When orthorhombic Ga8Cu3Ni2 [Cmmm, orthorhombic] is calculated with DFT-r2SCAN, the volume of the conventional unit cell (26 atoms) is 377.0 Å³ and the volume per atom is 14.50 Å³.
When monoclinic InPd5 [P2/m, monoclinic] is calculated with DFT-PBEsol (remark: doubtful: it relaxed to a cell whose proportions differ from the given one's by over 8%), the volume of the conventional unit cell (6 atoms) is 91.41 Å³ and the volume per atom is 15.23 Å³.
When RbCdAs [P63/mmc] is calculated with DFT-r2SCAN, the volume of the conventional unit cell is 193.8 Å³, the number of formula units Z is 2 and the volume per atom is 32.30 Å³.
When HgPbO3 [Cmcm] is calculated with DFT-PBEsol, the volume of the conventional unit cell is 283.8 Å³ and the number of atoms in the cell is 20.
We ran DFT-r2SCAN on Ga6N2P3As [P3m1] and found that its volume of the conventional unit cell is 210.7 Å³, its number of formula units Z is 1 and its volume per atom is 17.56 Å³.
We ran DFT-r2SCAN on YFe10Si2 [Immm] and found that its volume of the conventional unit cell (26 atoms) is 336.4 Å³.
When monoclinic C3H6Se [P2_1/c, monoclinic] is calculated with r2SCAN+D4, the volume of the conventional unit cell is 388.6 Å³, the number of atoms in the cell is 40 and the volume per atom is 9.714 Å³.
When ThFe2SiC [Cmcm] is calculated with r2SCAN+rVV10, the volume of the conventional unit cell is 295.0 Å³, the number of atoms in the cell is 20 and the volume per atom is 14.75 Å³.
When trigonal Al5InAs6 [P3m1, trigonal] is calculated with AM05, the volume of the conventional unit cell is 289.9 Å³ and the number of formula units Z is 1.
We ran DFT-PBE on tetragonal Hf2TaBa3O9 [P4/mmm, tetragonal] and found that its volume of the conventional unit cell is 218.6 Å³ and its number of atoms in the cell is 15.
When orthorhombic Zr2PdO5 [Cmmm, orthorhombic] is calculated with DFT-r2SCAN, the volume of the conventional unit cell is 236.2 Å³ and the number of atoms in the cell is 16.
When monoclinic ZnCu3Ni12V4 [P2_1/m, monoclinic] is calculated with DFT-r2SCAN, the volume of the conventional unit cell (40 atoms) is 442.0 Å³.
We ran DFT-PBEsol on orthorhombic strontium digallide (SrGa2) [Imma, orthorhombic] and found that its volume of the conventional unit cell is 272.6 Å³ and its number of atoms in the cell is 12.
When tetragonal Ce2S2Te [I4/mmm, tetragonal] is calculated with MACE-MPA-0 (machine-learned potential), the volume of the conventional unit cell is 284.8 Å³ and the number of formula units Z is 2.
We ran r2SCAN+D3(BJ) on trigonal Pt2VSSe5 [P3m1, trigonal] and found that its volume of the conventional unit cell is 183.7 Å³, its number of atoms in the cell is 9 and its volume per atom is 20.41 Å³.
When tetragonal ZnHf [P4/nmm, tetragonal] is calculated with DFT-r2SCAN, the volume of the conventional unit cell (Z = 2) is 72.09 Å³.
We ran DFT (LDA) on monoclinic ordered Cs0.5Rb0.5GeF3 [Pm, monoclinic] and found that its volume of the conventional unit cell (10 atoms) is 184.4 Å³.
We ran DFT-HSE06 on monoclinic Y2SbSe [C2/m, monoclinic] and found that its volume of the conventional unit cell (8 atoms) is 214.2 Å³ and its volume per atom is 26.78 Å³.
We ran DFT-HSE06 on cubic CuPtCaSr [F-43m, cubic] and found that its volume of the conventional unit cell is 384.5 Å³, its number of formula units Z is 4 and its volume per atom is 24.03 Å³.
When triclinic CuCsS6 [P-1, triclinic] is calculated with DFT-r2SCAN, the volume of the conventional unit cell (Z = 4) is 838.7 Å³.
When B2 MoW is calculated with DFT-PBEsol, the volume of the conventional unit cell is 30.99 Å³ and the number of formula units Z is 1.
We ran DFT-PBE on δ-CuTi and found that its volume of the conventional unit cell is 28.74 Å³ and its number of atoms in the cell is 2.
When Y2Sn2O5S2 [I4/mmm] is calculated with r2SCAN+rVV10, the volume of the conventional unit cell is 354.4 Å³ and the number of formula units Z is 2.
We ran DFT-r2SCAN on cubic manganese metal (Mn) [Pm-3n, cubic] and found that its volume of the conventional unit cell (8 atoms) is 84.03 Å³ and its volume per atom is 10.50 Å³.
We ran DFT-PBE on orthorhombic In3GaAs4 [Pmm2, orthorhombic] and found that its volume of the conventional unit cell is 227.2 Å³ and its number of formula units Z is 1.
We ran DFT-r2SCAN on tetragonal In2Zn2NiPdNb2 [P-4m2, tetragonal] and found that its volume of the conventional unit cell (Z = 1) is 129.9 Å³ and its volume per atom is 16.23 Å³.
We ran HSE12 on rhombohedral PbSn2Ni3 [R32, rhombohedral] and found that its volume of the conventional unit cell (hexagonal axes) is 622.8 Å³ and its number of formula units Z is 6.
We ran DFT-PBE on tetragonal SnGeO4 [I4_1md, tetragonal] and found that its volume of the conventional unit cell is 269.3 Å³ and its number of formula units Z is 4.
We ran r2SCAN+D4 on Bi2OS2 [C2/m] and found that its volume of the conventional unit cell (20 atoms) is 470.2 Å³ and its volume per atom is 23.51 Å³.
We ran DFT-r2SCAN on monoclinic Ba4O5 [Pm, monoclinic] and found that its volume of the conventional unit cell is 180.7 Å³ and its number of atoms in the cell is 9.
When La2SbSe [Imma] is calculated with DFT-r2SCAN, the volume of the conventional unit cell is 1021 Å³ and the number of atoms in the cell is 32.
We ran SevenNet-0 (machine-learned potential) on tetragonal iron hemiboride (Fe2B) [I4/mcm, tetragonal] and found that its volume of the conventional unit cell is 108.2 Å³ and its number of atoms in the cell is 12.